AlNi2Sb [Pmn21]
functional: DFT-PBE
unit cell volume: 119.7 Å³
number of atoms in the cell: 8

rock-salt CsH [Fm-3m]
functional: DFT-r2SCAN
unit cell volume (Z = 4): 259.9 Å³
volume per atom: 32.49 Å³

B3AlN3As [Cm]
functional: r²SCAN+D3(BJ)-ATM
unit cell volume (16 atoms): 140.0 Å³
volume per atom: 8.753 Å³

OsSbO4 [C2/c]
functional: DFT-r2SCAN
unit cell volume (24 atoms): 299.5 Å³

Th2S3 [Pnma]
functional: r²SCAN+rVV10
unit cell volume: 464.0 Å³
number of formula units Z: 4
volume per atom: 23.20 Å³

CuNb2 [I4/mcm]
functional: r²SCAN+rVV10
unit cell volume (Z = 4): 190.6 Å³

NiY2Ge2 [C2/m]
functional: DFT-PBEsol
unit cell volume (Z = 4): 383.6 Å³

ReSr2NaO6 [P21/c]
functional: DFT-r2SCAN
unit cell volume (Z = 2): 269.4 Å³